Calculated properties

| formula | symmetry | case | method | remark | result |
|---|---|---|---|---|---|
| HfIn4Sc3 | Pmma, no. 51 | - | r²SCAN | - | per-atom electron population of the occupied Sc(3d) states 1.9; occupied Sc 3d band centre relative to E_F -1.48 eV; per-atom electron population of the occupied Hf(5d) states 3.1; occupied Hf 5d band centre relative to E_F -1.85 eV; per-atom electron population of the occupied In(5s) states 1.1; occupied In 5s band centre relative to E_F -6.10 eV |
| CdCl9Cs3Hg2 | P-3m1, no. 164 | - | r2SCAN+rVV10 shifted to the HSE06 gap | - | zero-frequency electronic refractive index 1.92; optical dielectric constant 3.70; refractive index at a wavelength of 589 nm 2.02; double refraction at long wavelengths 0.006; birefringence at 589 nm 0.003; photon energy hν at the 1 per micron onset of direct absorption 2.45 eV |
| AlInRh2 | P4/mmm, no. 123 | - | r²SCAN | - | ρλ figure of merit along the worst transport axis 17.1 ×10⁻¹⁶ Ω m² |
| alpha-O6SrTa2 | - | temperature: 300 K | r²SCAN | - | median heat-carrier MFP 18 nm; thermal-conductivity-weighted median phonon group velocity 2.6 km/s; median lifetime of heat-carrying phonons 7.2 ps |
| La6PTe3S2 | C2/m | - | r2SCAN+rVV10 | - | elastic constant C44 56.5 GPa; elastic constant C55 56.2 GPa; elastic constant C66 40.4 GPa; elastic constant C15 -24.8 GPa; elastic constant C25 24.7 GPa; elastic constant C35 0.1 GPa |
| O16Sr2Zr7 | R-3, no. 148 | Zr antisite on the Sr site (ZrSr) | HSE06 | - | ε(2+/0) − E_v 4.36 eV; E_c − ε(2+/0) 1.30 eV |
| F6Sn2V | P-3m1, no. 164 | - | HSE06 | - | maximum absolute site-projected moment within V spheres 2.31 μB |
| amorphous B50Si50 oxynitride with 30% N | - | - | r2SCAN+rVV10 | a learned potential made the glass; the cells have voids | v_L 6.61 km/s; shear-wave velocity V_S 3.72 km/s |
| AsAu4La | F-43m, no. 216 | - | r²SCAN | - | bulk modulus B 114 GPa |
| Eu3O7Ru | Cmcm, no. 63 | 151Eu Mössbauer spectrum | r²SCAN | - | site-averaged isomer shift δ_IS (rel. to EuF3) 1.0 mm/s |
| AlCaNiSi2 | I-4m2, no. 119 | - | r²SCAN | - | plasma frequency 4.32 eV; rms Fermi velocity ⟨v_F²⟩^(1/2) 6.90 ×10⁵ m/s; interconnect figure of merit ρλ 18.8 ×10⁻¹⁶ Ω m²; minimum plasma energy ħω_p 3.57 eV; maximum plasma frequency 4.65 eV; ρλ product along the best axis 16.9 ×10⁻¹⁶ Ω m² |
| TmAc3P2N6 | P-3m1 | - | r²SCAN | - | m_e* (DOS) 1.0 m_0; effective conduction band density of states (300 K) 2.7e+19 cm⁻³; energy difference between the first and second conduction bands 1.21 eV |
| O6SnSrTl2 | R3, no. 146 | - | r²SCAN | - | average atomic basin volume of thallium from Bader analysis 16.9 Å^3; average atomic basin volume of strontium from Bader analysis 16.4 Å^3; average atomic basin volume of tin from Bader analysis 10.5 Å^3; average atomic basin volume of oxygen from Bader analysis 14.2 Å^3 |
| AgIn8Sr2 | P4/mmm, no. 123 | - | r²SCAN | - | plasma frequency 5.51 eV; rms Fermi velocity ⟨v_F²⟩^(1/2) 8.24 ×10⁵ m/s; interconnect figure of merit ρλ 14.2 ×10⁻¹⁶ Ω m²; minimum plasma energy ħω_p 4.67 eV; maximum plasma frequency 5.89 eV; ρλ product along the best axis 13.0 ×10⁻¹⁶ Ω m² |
| Ba2CaIn2O6 | I4/mmm, no. 139 | - | HSE06 | - | theoretical direct band gap 3.10 eV; bandgap calculated with spin–orbit coupling (SOC) 2.29 eV |
| half-Heusler BiPdY | - | Te atom occupying a Bi lattice site (TeBi), in the growth regime where the defect forms most readily | r2SCAN with HSE06 band edges | - | ΔH_f (E_F = E_VBM + E_g/2) 0.61 eV |